Calculated properties

Cs2K3NaI6 in C2/m; r²SCAN+rVV10; quadrupole coupling size (Na) 0.615 MHz; highest NQR line (Na) 0.318 MHz
K3Bi3PuS8 in R-3m; r²SCAN+rVV10; quadrupole coupling size (Bi) 52.1 MHz; highest NQR line (Bi) 8.02 MHz